Calculated properties

1. hexagonal W$_{3}$MoSe$_{8}$ (P$\bar{6}$m2): r2SCAN+rVV10 and r2SCAN maximum e$_{33}$ over all directions 0.04 C/m², effective d$_{33}$ along the optimum direction 0.3 pC/N, max. shear d coefficient 0.6 pC/N, absolute value of the hydrostatic piezoelectric modulus d$_{h}$ 0.0 pC/N, maximum longitudinal g coefficient 2.1 mV m/N, (k_t²)_max 0.0 %